Simulation summary

monoclinic AuHfLaAs3 [#11] by r2SCAN meta-GGA => principal EFG component V_zz at the La site 7.78 ×10²¹ V/m², EFG asymmetry parameter η at the La site 0.74, La quadrupolar coupling magnitude 38.8 MHz, highest pure quadrupole resonance frequency of lanthanum 7.83 MHz, principal EFG component V_zz at the Hf site -8.01 ×10²¹ V/m²
rhombohedral Mn3VP6O24 [#146] by r2SCAN+U => principal EFG component V_zz at the V site -0.16 ×10²¹ V/m², EFG asymmetry parameter η at the V site 0.03, V quadrupolar coupling magnitude 0.197 MHz, highest pure quadrupole resonance frequency of vanadium 0.042 MHz
Mg2Sb [C2/m] by r2SCAN meta-GGA => principal EFG component V_zz at the Sb site -4.17 ×10²¹ V/m², EFG asymmetry parameter η at the Sb site 0.79, Sb quadrupolar coupling magnitude 54.7 MHz, highest pure quadrupole resonance frequency of antimony 15.0 MHz
orthorhombic BiSn2SrBa [#44] by r2SCAN+rVV10 => principal EFG component V_zz at the Ba site 5.07 ×10²¹ V/m², EFG asymmetry parameter η at the Ba site 0.49, Ba quadrupolar coupling magnitude 28.9 MHz, highest pure quadrupole resonance frequency of barium 15.0 MHz, principal EFG component V_zz at the Sr site 3.84 ×10²¹ V/m², EFG asymmetry parameter η at the Sr site 0.41
K6InBi3 [P-1] by r2SCAN+rVV10 => principal EFG component V_zz at the In site 24.7 ×10²¹ V/m², EFG asymmetry parameter η at the In site 0.12, In quadrupolar coupling magnitude 460 MHz, highest pure quadrupole resonance frequency of indium 76.6 MHz
tetragonal SnRh2SrSb [#129] by r2SCAN meta-GGA => principal EFG component V_zz at the Sb site -5.10 ×10²¹ V/m², EFG asymmetry parameter η at the Sb site 0.00, Sb quadrupolar coupling magnitude 66.9 MHz, highest pure quadrupole resonance frequency of antimony 20.1 MHz
rhombohedral Mn3WHf2 [#166] by r2SCAN meta-GGA => principal EFG component V_zz at the Mn site -3.04 ×10²¹ V/m², EFG asymmetry parameter η at the Mn site 0.27, Mn quadrupolar coupling magnitude 24.3 MHz, highest pure quadrupole resonance frequency of manganese 7.17 MHz
tetragonal CuPt3Mg2Si4 [#115] by r2SCAN meta-GGA => principal EFG component V_zz at the Mg site 0.45 ×10²¹ V/m², EFG asymmetry parameter η at the Mg site 0.05, Mg quadrupolar coupling magnitude 2.17 MHz, highest pure quadrupole resonance frequency of magnesium 0.651 MHz, principal EFG component V_zz at the Cu site 1.85 ×10²¹ V/m², EFG asymmetry parameter η at the Cu site 0.00
rhombohedral Co8HfSc3 [#160] by r2SCAN meta-GGA => principal EFG component V_zz at the Hf site 0.17 ×10²¹ V/m², EFG asymmetry parameter η at the Hf site 0.00, Hf quadrupolar coupling magnitude 13.9 MHz, highest pure quadrupole resonance frequency of hafnium 2.98 MHz
monoclinic BiYRb2Te4 [#10] by r2SCAN+rVV10 => principal EFG component V_zz at the Y site 0.88 ×10²¹ V/m², EFG asymmetry parameter η at the Y site 0.72, principal EFG component V_zz at the Bi site 5.56 ×10²¹ V/m², EFG asymmetry parameter η at the Bi site 0.49, Bi quadrupolar coupling magnitude 56.7 MHz, highest pure quadrupole resonance frequency of bismuth 9.27 MHz
rhombohedral Cu8Mg3Ca [#160] by r2SCAN meta-GGA => principal EFG component V_zz at the Ca site -0.58 ×10²¹ V/m², EFG asymmetry parameter η at the Ca site 0.00, Ca quadrupolar coupling magnitude 0.573 MHz, highest pure quadrupole resonance frequency of calcium 0.123 MHz
hexagonal Li2B10H10 [#181] by r2SCAN meta-GGA => principal EFG component V_zz at the Li site -0.042 ×10²¹ V/m², EFG asymmetry parameter η at the Li site 0.64, Li quadrupolar coupling magnitude 0.041 MHz, highest pure quadrupole resonance frequency of lithium 0.022 MHz
tetragonal GaIn2Tl5Se8 [#111] by r2SCAN+rVV10 => principal EFG component V_zz at the Ga site -1.82 ×10²¹ V/m², EFG asymmetry parameter η at the Ga site 0.00, Ga quadrupolar coupling magnitude 7.53 MHz, highest pure quadrupole resonance frequency of gallium 3.76 MHz
tetragonal Ir2YLaP2O2 [#99] by r2SCAN meta-GGA => principal EFG component V_zz at the O site -1.50 ×10²¹ V/m², EFG asymmetry parameter η at the O site 0.56, O quadrupolar coupling magnitude 0.931 MHz, highest pure quadrupole resonance frequency of oxygen 0.265 MHz
KRhUS3 [Cmcm] by r2SCAN meta-GGA => principal EFG component V_zz at the K site 1.11 ×10²¹ V/m², EFG asymmetry parameter η at the K site 0.47, K quadrupolar coupling magnitude 1.62 MHz, highest pure quadrupole resonance frequency of potassium 0.837 MHz, principal EFG component V_zz at the Rh site -11.3 ×10²¹ V/m², EFG asymmetry parameter η at the Rh site 0.68
orthorhombic Mo2Nb2Zr [#63] by r2SCAN meta-GGA => principal EFG component V_zz at the Zr site -3.49 ×10²¹ V/m², EFG asymmetry parameter η at the Zr site 0.31, Zr quadrupolar coupling magnitude 14.9 MHz, highest pure quadrupole resonance frequency of zirconium 4.38 MHz
triclinic Sc(OH)Br2·5H2O [#2] by r2SCAN+rVV10 => principal EFG component V_zz at the Sc site 3.34 ×10²¹ V/m², EFG asymmetry parameter η at the Sc site 0.36, Sc quadrupolar coupling magnitude 17.8 MHz, highest pure quadrupole resonance frequency of scandium 3.76 MHz
monoclinic Y2PmTl3S6 [#12] by r2SCAN+rVV10 => principal EFG component V_zz at the Y site 1.45 ×10²¹ V/m², EFG asymmetry parameter η at the Y site 0.13
Rb2Mg(CO3)2 [R-3m] by r2SCAN meta-GGA => principal EFG component V_zz at the Rb site 3.66 ×10²¹ V/m², EFG asymmetry parameter η at the Rb site 0.00, Rb quadrupolar coupling magnitude 11.8 MHz, highest pure quadrupole resonance frequency of rubidium 5.91 MHz, principal EFG component V_zz at the Mg site 0.76 ×10²¹ V/m², EFG asymmetry parameter η at the Mg site 0.00
ScAg6Zn5 [Cmmm] by r2SCAN meta-GGA => principal EFG component V_zz at the Sc site 0.68 ×10²¹ V/m², EFG asymmetry parameter η at the Sc site 0.96, Sc quadrupolar coupling magnitude 3.62 MHz, highest pure quadrupole resonance frequency of scandium 0.698 MHz
orthorhombic Sc4YS6 [#63] by r2SCAN meta-GGA => principal EFG component V_zz at the Y site 9.67 ×10²¹ V/m², EFG asymmetry parameter η at the Y site 0.69
orthorhombic In2RhMg [#63] by r2SCAN meta-GGA => principal EFG component V_zz at the In site -7.99 ×10²¹ V/m², EFG asymmetry parameter η at the In site 0.92, In quadrupolar coupling magnitude 149 MHz, highest pure quadrupole resonance frequency of indium 23.1 MHz
tetragonal RhMnYSi2 [#119] by r2SCAN meta-GGA => principal EFG component V_zz at the Rh site 1.10 ×10²¹ V/m², EFG asymmetry parameter η at the Rh site 0.51, principal EFG component V_zz at the Si site -1.49 ×10²¹ V/m², EFG asymmetry parameter η at the Si site 0.57
hexagonal CaSeHI [#186] by r2SCAN+rVV10 => principal EFG component V_zz at the Ca site 1.02 ×10²¹ V/m², EFG asymmetry parameter η at the Ca site 0.00, Ca quadrupolar coupling magnitude 1.00 MHz, highest pure quadrupole resonance frequency of calcium 0.215 MHz, principal EFG component V_zz at the H site 1.78 ×10²¹ V/m², EFG asymmetry parameter η at the H site 0.00